First-principles data

La$_{2}$PBr$_{2}$ (P-3m1)
functional: vdW-DF3-opt2
magnetic moment: 0.00 μB per formula unit